When V₃Co₄Ga [P4/mmm] is calculated with DFT (r2SCAN), the net moment is 6.0 μB/formula unit.